* Ti2TaNb8 intermetallic in C2/m: DFT (r2SCAN) absorption of a small sphere in water (400 to 700 nm) 15 μm²/μm³, absorption of a small sphere in water (700 to 1350 nm) 3.5 μm²/μm³
* ZrCoNiGa in F-43m: DFT (r2SCAN) absorption of a small sphere in water (400 to 700 nm) 11 μm²/μm³, absorption of a small sphere in water (700 to 1350 nm) 2.9 μm²/μm³
* C16H6CuN8 in P-1: r2SCAN+rVV10 absorption of a small sphere in water (400 to 700 nm) 3.0 μm²/μm³, absorption of a small sphere in water (700 to 1350 nm) 3.7 μm²/μm³
* Ca3Rh4Sn4 intermetallic in I-43m: DFT (r2SCAN) absorption of a small sphere in water (400 to 700 nm) 20 μm²/μm³, absorption of a small sphere in water (700 to 1350 nm) 8.0 μm²/μm³
* MgZr5Ni6 intermetallic in Immm: DFT (r2SCAN) absorption of a small sphere in water (400 to 700 nm) 15 μm²/μm³, absorption of a small sphere in water (700 to 1350 nm) 7.1 μm²/μm³
* HfNiPtIn in F-43m: DFT (r2SCAN) absorption of a small sphere in water (400 to 700 nm) 17 μm²/μm³, absorption of a small sphere in water (700 to 1350 nm) 8.5 μm²/μm³
* YMgZn4 in P6/mmm: DFT (r2SCAN) absorption of a small sphere in water (400 to 700 nm) 18 μm²/μm³, absorption of a small sphere in water (700 to 1350 nm) 4.2 μm²/μm³
* ReB2-type ruthenium diboride: DFT (r2SCAN) absorption of a small sphere in water (400 to 700 nm) 11 μm²/μm³, absorption of a small sphere in water (700 to 1350 nm) 5.3 μm²/μm³
* BaMg2AgSi (barium magnesium silver silicide) in I4mm: DFT (r2SCAN) absorption of a small sphere in water (400 to 700 nm) 17 μm²/μm³, absorption of a small sphere in water (700 to 1350 nm) 6.1 μm²/μm³
* YZnGa5 intermetallic in P4/mmm: DFT (r2SCAN) absorption of a small sphere in water (400 to 700 nm) 11 μm²/μm³, absorption of a small sphere in water (700 to 1350 nm) 2.2 μm²/μm³
* NiZrS2 (nickel zirconium sulfide) in Pnma: DFT (r2SCAN) absorption of a small sphere in water (400 to 700 nm) 14 μm²/μm³, absorption of a small sphere in water (700 to 1350 nm) 5.0 μm²/μm³
* HfV3C2As2 in P3m1: DFT (r2SCAN) absorption of a small sphere in water (400 to 700 nm) 15 μm²/μm³, absorption of a small sphere in water (700 to 1350 nm) 4.3 μm²/μm³
* Sc2CuZn5 intermetallic in Cmcm: DFT (r2SCAN) absorption of a small sphere in water (400 to 700 nm) 24 μm²/μm³, absorption of a small sphere in water (700 to 1350 nm) 3.8 μm²/μm³
* Ti3NiIr2ZnAl2 in Amm2: DFT (r2SCAN) absorption of a small sphere in water (400 to 700 nm) 11 μm²/μm³, absorption of a small sphere in water (700 to 1350 nm) 3.0 μm²/μm³
* Ca2Pd3PtGe4 (calcium palladium platinum germanide) in P-4m2: DFT (r2SCAN) absorption of a small sphere in water (400 to 700 nm) 36 μm²/μm³, absorption of a small sphere in water (700 to 1350 nm) 3.7 μm²/μm³
* Nb2Co2Zn intermetallic in P4/mbm: DFT (r2SCAN) absorption of a small sphere in water (400 to 700 nm) 8.5 μm²/μm³, absorption of a small sphere in water (700 to 1350 nm) 3.7 μm²/μm³
* La2NiPdGe4 (lanthanum nickel palladium germanide) in Amm2: DFT (r2SCAN) absorption of a small sphere in water (400 to 700 nm) 16 μm²/μm³, absorption of a small sphere in water (700 to 1350 nm) 7.0 μm²/μm³
* Mg2Pd6B in P4/mmm: DFT (r2SCAN) absorption of a small sphere in water (400 to 700 nm) 20 μm²/μm³, absorption of a small sphere in water (700 to 1350 nm) 3.9 μm²/μm³
* CaMg4In5 intermetallic in P4/mmm: DFT (r2SCAN) absorption of a small sphere in water (400 to 700 nm) 11 μm²/μm³, absorption of a small sphere in water (700 to 1350 nm) 1.5 μm²/μm³
* Y2AuZn intermetallic in P4/mmm: DFT (r2SCAN) absorption of a small sphere in water (400 to 700 nm) 21 μm²/μm³, absorption of a small sphere in water (700 to 1350 nm) 8.1 μm²/μm³
* Ir2VGa intermetallic in I4/mmm: DFT (r2SCAN) absorption of a small sphere in water (400 to 700 nm) 6.6 μm²/μm³, absorption of a small sphere in water (700 to 1350 nm) 3.6 μm²/μm³
* La3Ru2Ga3 in C2/m: DFT (r2SCAN) absorption of a small sphere in water (400 to 700 nm) 15 μm²/μm³, absorption of a small sphere in water (700 to 1350 nm) 5.5 μm²/μm³
* CeCrOS2 in C2/m: DFT (r2SCAN) absorption of a small sphere in water (400 to 700 nm) 6.6 μm²/μm³, absorption of a small sphere in water (700 to 1350 nm) 1.3 μm²/μm³
* ordered Mg7In0.5Al0.5 in P4/mmm: DFT (r2SCAN) absorption of a small sphere in water (400 to 700 nm) 5.2 μm²/μm³, absorption of a small sphere in water (700 to 1350 nm) 1.2 μm²/μm³
* MgNi4Ag intermetallic in F-43m: DFT (r2SCAN) absorption of a small sphere in water (400 to 700 nm) 19 μm²/μm³, absorption of a small sphere in water (700 to 1350 nm) 4.7 μm²/μm³
* ordered TaW0.5Mo1.5 in Cmmm: DFT (r2SCAN) absorption of a small sphere in water (400 to 700 nm) 12 μm²/μm³, absorption of a small sphere in water (700 to 1350 nm) 4.2 μm²/μm³
* Hf4CuSnC2 (hafnium copper tin carbide) in P-6m2: DFT (r2SCAN) absorption of a small sphere in water (400 to 700 nm) 16 μm²/μm³, absorption of a small sphere in water (700 to 1350 nm) 6.1 μm²/μm³
* SrSb (strontium antimonide) in P-62m: r2SCAN+rVV10 absorption of a small sphere in water (400 to 700 nm) 9.1 μm²/μm³, absorption of a small sphere in water (700 to 1350 nm) 0.49 μm²/μm³
* Pd4In3Ga4 intermetallic in Immm: DFT (r2SCAN) absorption of a small sphere in water (400 to 700 nm) 17 μm²/μm³, absorption of a small sphere in water (700 to 1350 nm) 3.6 μm²/μm³
* MoFe2Ni9 in P4/mmm: DFT (r2SCAN) absorption of a small sphere in water (400 to 700 nm) 9.4 μm²/μm³, absorption of a small sphere in water (700 to 1350 nm) 2.6 μm²/μm³
* CaScGa2Al2 in P-3m1: DFT (r2SCAN) absorption of a small sphere in water (400 to 700 nm) 16 μm²/μm³, absorption of a small sphere in water (700 to 1350 nm) 5.5 μm²/μm³
* DyBe13 intermetallic in Fm-3c: DFT (r2SCAN) absorption of a small sphere in water (400 to 700 nm) 15 μm²/μm³, absorption of a small sphere in water (700 to 1350 nm) 8.3 μm²/μm³